formula; symmetry; system; method; remark; result
BaMg2Zn2Sn2; R-3m; -; DFT-r2SCAN; metallic, and in good metals electrons carry most of the heat; "ratio of bulk modulus to shear modulus 1.82; P-wave velocity V_P 3.73 km s⁻¹; transverse wave speed c_T 2.10 km s⁻¹; average elastic wave velocity v_m 2.34 km s⁻¹; Debye temperature 238 K; minimum phonon thermal conductivity 0.52 W/mK"
HfV2O6(001) slab; No. 12; outermost layer O, subsurface V; r2SCAN+U; -; outward relaxation of surface O atoms relative to the slab center 0.06 angstrom
Zr3Ta2Al; Cmmm; -; DFT-PBEsol; doubtful: the cell and its end members may not have kept one structure; ΔH_mix relative to Ta5Al (Cmmm) and Zr5Al (Cmmm) 94.16 meV atom⁻¹
Bi3In3S8; No. 166; -; r2SCAN + spin-orbit coupling; The undoped crystal's own electrons and holes change the coefficient by 10 μV/K or more up to 10²¹ per cm³ at 300 K, up to 10²¹ at 600 K and up to 10²¹ at 900 K, and the second set's often at heavier doping and lower temperature too. Those values, of which some even have their sign reversed, hang on the overlap, and on giving electrons and holes the same relaxation time. r2SCAN can close a real gap. HSE06 gives these bands no gap; "S_a (undoped, 300 K) -3 μV K⁻¹; S_a (undoped, 600 K) -5 μV K⁻¹; S_a (undoped, 900 K) -6 μV K⁻¹; c-axis Seebeck coefficient α_c (undoped, T = 300 K) -1 μV K⁻¹; c-axis Seebeck coefficient α_c (undoped, T = 600 K) -3 μV K⁻¹; c-axis Seebeck coefficient α_c (undoped, T = 900 K) -5 μV K⁻¹"
MnSiF6; No. 14; -; r2SCAN+U; -; "elastic constant C44 15.3 GPa; elastic constant C55 17.4 GPa; elastic constant C66 64.7 GPa; elastic constant C15 -5.0 GPa; elastic constant C25 -5.2 GPa; elastic constant C35 15.8 GPa"
Cs3Ag2I2Br3; I4/mmm; -; r2SCAN+rVV10; -; electron effective mass m* 0.44 m_e
GdCo2B2; No. 139; -; DFT-r2SCAN; -; K_0 152 GPa
SrB2O4; No. 60; samarium substitutional on strontium; r2SCAN with HSE06 band edges; 4f levels left out; "(+1/0) CTL above the VBM 5.51 eV; donor ionization energy (+1/0) 1.32 eV"
YPtGe; No. 62; -; DFT-r2SCAN; -; "V_zz(Y) 0.78 ×10²¹ V/m²; yttrium electric field gradient (EFG) asymmetry parameter 0.12; V_zz(Ge) 6.93 ×10²¹ V/m²; germanium electric field gradient (EFG) asymmetry parameter 0.15; Ge quadrupolar coupling magnitude 32.8 MHz; maximum germanium nuclear quadrupole resonance (NQR) frequency 5.46 MHz"
Bi3InTe6; No. 160; -; r2SCAN+rVV10; -; "dE_g/dP -153 meV/GPa; calculated volume deformation potential of the band gap a_V 4.21 eV; calculated derivative of the smallest direct gap with respect to ln V 3.32 eV; bulk modulus under hydrostatic loading 27.5 GPa"
Mn2Co3Al; No. 164; -; MACE-MPA-0 (machine-learned potential); -; K_0 174 GPa
Mg2MnNb2O8; No. 15; -; DFT-HSE06; -; calculated band gap 3.83 eV